Simulation summary

- MgZnTe2 (I-42d), electrons: r2SCAN with spin–orbit coupling peak relaxation-time-normalized power factor at 300 K 18 ×10¹⁰ W/(m K² s), peak relaxation-time-normalized power factor at 600 K 55 ×10¹⁰ W/(m K² s), peak relaxation-time-normalized power factor at 900 K 89 ×10¹⁰ W/(m K² s)
- Sr4Ge2Bi5 (P2/m, #10): r2SCAN+rVV10 unscreened intraband plasma energy 4.25 eV, lowest unscreened intraband plasma energy over electric-field directions 3.56 eV, first (lowest) plasmon energy 11.46 eV, plasmonic quality factor −ε1/ε2 at 633 nm 0.44, opaque-surface solar absorptance α_sol 43 %, T_vis of a 10 nm film 36 %